Computed values

We ran r2SCAN with the coupling to phonons on Zr3C2S in P63/mmc and found that its Sommerfeld coefficient γ in r2SCAN, with any correction for spin-orbit coupling is 2.94 mJ/(mol K²).